Calculated properties

Within r2SCAN with HSE06 band edges, a F_O center in ZnGaAlO4 in #74 (site 8h at 0 0.03 0.24, in the growth that favours it most) is found to have a formation energy with Fermi level at valence band top (charge +1) of -2.78 eV and a formation energy with Fermi level at valence band top (charge 0) of 2.27 eV.

Within r2SCAN with HSE06 band edges, a N_Si center in Ba2Si (dibarium silicide) in #62 (in the growth that favours it most) (remark: further charges may be stable) is found to have a formation energy with Fermi level at valence band top (charge +1) of 1.12 eV and a formation energy with Fermi level at valence band top (charge 0) of 1.42 eV.

Within r2SCAN with HSE06 band edges, a V_Sr center in Sr2InTaO6 in #12 (in the growth that favours it most) (remark: further charges may be stable) is found to have a formation energy with Fermi level at valence band top (charge +4) of 2.20 eV, a formation energy with Fermi level at valence band top (charge +2) of 2.01 eV, a formation energy with Fermi level at valence band top (charge 0) of 4.37 eV, a formation energy with Fermi level at valence band top (charge -1) of 4.79 eV and a formation energy with Fermi level at valence band top (charge -2) of 5.92 eV.

A Mg_Ca center in tuite (TCP) (site 3a at 0 0 0, in the growth that favours it most) was studied in r2SCAN with HSE06 band edges, where its formation energy with Fermi level at valence band top (charge 0) equals 1.03 eV, its formation energy with Fermi level at valence band top (charge -3) equals 21.09 eV and its formation energy with Fermi level at valence band top (charge -4) equals 27.37 eV.